DFT results

At the r²SCAN+rVV10 with HSE06 band edges level, Sr vacancy in SrThBr6 in Pmma shows a zero phonon line (electron capture at charge -1) of 2.44 eV, a relaxation energy (electron capture at charge -1) of 1.07 eV, a mean phonon energy (electron capture at charge -1) of 17 meV, a lower bound on the Huang Rhys factor (electron capture at charge -1) of 62.3, a classical barrier to nonradiative capture (electron capture at charge -1) of 0.43 eV and an emission peak if radiative (electron capture at charge -1) of 1.36 eV.